Calculated properties

Within r2SCAN+rVV10, P63/mmc AgAlO2(10-10) on I4/mmm Ba3In2O6(001) is found to have a separation work of 0.52 J/m², a minimum distance across the interface d_min of 2.69 Å and an interface dipole (ID) of 0.86 eV.